Calculated properties

BaMgIrSi in P4/nmm
functional: DFT-r2SCAN
reflectance (λ = 450 nm): 33 %
reflectance (λ = 550 nm): 41 %
reflectance (λ = 633 nm): 47 %
reflectance (λ = 650 nm): 48 %

orthorhombic Ce₂MnN₃ (cerium manganese nitride) in Immm, no. 71
functional: DFT-r2SCAN
reflectance (λ = 450 nm): 38 %
reflectance (λ = 550 nm): 40 %
reflectance (λ = 633 nm): 39 %
reflectance (λ = 650 nm): 38 %

Sr2RhBiN in P4/mmm
functional: r2SCAN+rVV10
reflectance (λ = 450 nm): 46 %
reflectance (λ = 550 nm): 47 %
reflectance (λ = 633 nm): 47 %
reflectance (λ = 650 nm): 46 %

orthorhombic intermetallic La₂IrCu₃ in Fmmm, no. 69
functional: DFT-r2SCAN
reflectance (λ = 450 nm): 51 %
reflectance (λ = 550 nm): 51 %
reflectance (λ = 633 nm): 54 %
reflectance (λ = 650 nm): 54 %

orthorhombic intermetallic Ho₂Au in Pnma, no. 62
functional: DFT-r2SCAN
reflectance (λ = 450 nm): 45 %
reflectance (λ = 550 nm): 52 %
reflectance (λ = 633 nm): 54 %
reflectance (λ = 650 nm): 54 %

hexagonal CsZn₃F₉ (cesium zinc fluoride) in P6/mmm, no. 191
functional: DFT-r2SCAN
reflectance (λ = 450 nm): 16 %
reflectance (λ = 550 nm): 35 %
reflectance (λ = 633 nm): 31 %
reflectance (λ = 650 nm): 29 %

tetragonal SrCu₂InS₄ (strontium copper indium sulfide) in I4̄2m, no. 121
functional: DFT-r2SCAN
reflectance (λ = 450 nm): 25 %
reflectance (λ = 550 nm): 23 %
reflectance (λ = 633 nm): 23 %
reflectance (λ = 650 nm): 23 %

La4NiIr2 in C2/m
functional: DFT-r2SCAN
reflectance (λ = 450 nm): 39 %
reflectance (λ = 550 nm): 48 %
reflectance (λ = 633 nm): 50 %
reflectance (λ = 650 nm): 51 %

monoclinic Ba₂PdP (barium palladium phosphide) in P2₁/m, no. 11
functional: r2SCAN+rVV10
reflectance (λ = 450 nm): 37 %
reflectance (λ = 550 nm): 35 %
reflectance (λ = 633 nm): 39 %
reflectance (λ = 650 nm): 39 %

La2Au6Ga in P-3m1
functional: DFT-r2SCAN
reflectance (λ = 450 nm): 57 %
reflectance (λ = 550 nm): 64 %
reflectance (λ = 633 nm): 64 %
reflectance (λ = 650 nm): 64 %

Mg17Ga12 in I-43m
functional: DFT-r2SCAN
reflectance (λ = 450 nm): 83 %
reflectance (λ = 550 nm): 83 %
reflectance (λ = 633 nm): 82 %
reflectance (λ = 650 nm): 82 %

tetragonal intermetallic LiPd₂Au₅ in I4/mmm, no. 139
functional: DFT-r2SCAN
reflectance (λ = 450 nm): 54 %
reflectance (λ = 550 nm): 62 %
reflectance (λ = 633 nm): 66 %
reflectance (λ = 650 nm): 67 %

LaMg2Bi3 in Pmc21
functional: r2SCAN+rVV10
reflectance (λ = 450 nm): 49 %
reflectance (λ = 550 nm): 50 %
reflectance (λ = 633 nm): 50 %
reflectance (λ = 650 nm): 50 %

Rh2Ge in Pnma
functional: DFT-r2SCAN
reflectance (λ = 450 nm): 54 %
reflectance (λ = 550 nm): 56 %
reflectance (λ = 633 nm): 60 %
reflectance (λ = 650 nm): 60 %

MnPd2Ag in P4/mmm
functional: DFT-r2SCAN
reflectance (λ = 450 nm): 61 %
reflectance (λ = 550 nm): 60 %
reflectance (λ = 633 nm): 57 %
reflectance (λ = 650 nm): 57 %

LaAu2ZnSi in I-4m2
functional: DFT-r2SCAN
reflectance (λ = 450 nm): 51 %
reflectance (λ = 550 nm): 61 %
reflectance (λ = 633 nm): 59 %
reflectance (λ = 650 nm): 59 %